DFT results

CsTlS2H2 (space group I4/m, tetragonal); r2SCAN+rVV10; E_hull 14 meV/atom; atomization energy per atom 2.95 eV/atom; ρ_calc 4.78 g/cm^3; ΔH_f (incl. SOC) -0.600 eV/atom
cesium manganese trichloride (space group R-3m, rhombohedral); r2SCAN+U+rVV10; E_hull 0.0 meV/atom; ρ_calc 3.55 g/cm^3 [measured: density = 3.49 g/cm³ (CsMnCl3 I (rhombohedral, 9-layer), X-ray density)]
C12H8IN3 (space group P-1, triclinic); r2SCAN+rVV10; E_hull 405 meV/atom; atomization energy per atom 5.10 eV/atom; ρ_calc 2.03 g/cm^3; ΔH_f (incl. SOC) 0.196 eV/atom
Sr2YNpO6 (space group P21/c); r2SCAN; E_hull 0.0 meV/atom; atomization energy per atom 6.37 eV/atom; ρ_calc 6.51 g/cm^3; ΔH_f (incl. SOC) -3.480 eV/atom
Ni2CuBr6 (space group P-1, triclinic); r2SCAN+U+rVV10; E_hull 16 meV/atom; ρ_calc 5.08 g/cm^3
La2AtBr5 (space group Pm, monoclinic); r2SCAN+rVV10; E_hull 14 meV/atom; ρ_calc 5.63 g/cm^3; ΔH_f (incl. SOC) -2.125 eV/atom
LuLi3P2 (space group P-3m1, trigonal); r2SCAN; E_hull 7 meV/atom; atomization energy per atom 3.76 eV/atom; ρ_calc 4.62 g/cm^3
C7H4N4O3Zn (space group P21/c, monoclinic); r2SCAN+rVV10; E_hull 140 meV/atom; atomization energy per atom 5.29 eV/atom; ρ_calc 2.29 g/cm^3
Cu5Li8O10 (space group Cm, monoclinic); r2SCAN; E_hull 28 meV/atom; atomization energy per atom 4.06 eV/atom; ρ_calc 3.96 g/cm^3
RaAsS3 (space group P21/c); r2SCAN+rVV10; E_hull 1 meV/atom; atomization energy per atom 3.94 eV/atom; ρ_calc 4.65 g/cm^3; ΔH_f (incl. SOC) -1.141 eV/atom
CsNiCoCl6 (space group P312); r2SCAN+U+rVV10; E_hull 93 meV/atom; ρ_calc 3.11 g/cm^3
Sr4HfZr3O12 (space group P-1); r2SCAN; E_hull 0.0 meV/atom; atomization energy per atom 6.84 eV/atom; ρ_calc 5.97 g/cm^3; ΔH_f (incl. SOC) -3.607 eV/atom
Ce2SF4 (space group R-3m, rhombohedral); r2SCAN+U; E_hull 7 meV/atom; ρ_calc 5.84 g/cm^3
Cd4HgSe5 (space group P3m1, trigonal); r2SCAN+rVV10; E_hull 7 meV/atom; atomization energy per atom 2.58 eV/atom; ρ_calc 6.08 g/cm^3; ΔH_f (incl. SOC) -0.625 eV/atom
CuCaP2O7 (space group P21/c, monoclinic); r2SCAN; E_hull 0.0 meV/atom; atomization energy per atom 5.39 eV/atom; ρ_calc 3.56 g/cm^3
CsZnMnF6 (space group Imma); r2SCAN+U; E_hull 2 meV/atom; ρ_calc 4.31 g/cm^3
NaGdIn2Br6 (space group C2); r2SCAN+rVV10; E_hull 66 meV/atom; atomization energy per atom 3.41 eV/atom; ρ_calc 4.12 g/cm^3
Cd5CaCl12 (space group C2/m, monoclinic); r2SCAN+rVV10; E_hull 11 meV/atom; atomization energy per atom 3.02 eV/atom; ρ_calc 3.78 g/cm^3
Ir2TiHfSb2 (space group Pm, monoclinic); r2SCAN; E_hull 8 meV/atom; atomization energy per atom 6.05 eV/atom; ρ_calc 11.79 g/cm^3; ΔH_f (incl. SOC) -0.974 eV/atom
C16H12ClFN2 (space group P-1, triclinic); r2SCAN+rVV10; E_hull 269 meV/atom; atomization energy per atom 5.18 eV/atom; ρ_calc 1.48 g/cm^3
Fe2MnBr8 (space group C2/m, monoclinic); r2SCAN+U+rVV10; E_hull 43 meV/atom; ρ_calc 4.03 g/cm^3
CaMgSe2 (space group Cmcm); r2SCAN+rVV10; E_hull 92 meV/atom; atomization energy per atom 4.17 eV/atom; ρ_calc 3.67 g/cm^3
Al2CO (space group R-3m); r2SCAN; E_hull 85 meV/atom; atomization energy per atom 5.83 eV/atom; ρ_calc 3.44 g/cm^3 [measured: Al2CO (wurtzite type, P63mc): density = 3.09 g/cm³ (X-ray density, x-ray diffraction)]
VCo2S3 (space group P21/m, monoclinic); r2SCAN+rVV10; E_hull 139 meV/atom; atomization energy per atom 4.67 eV/atom; ρ_calc 4.34 g/cm^3